LDA (VWN) predicts that CaLi2OSe [P4/mmm, No. 123] has an electron effective mass m* of 0.39 m_e.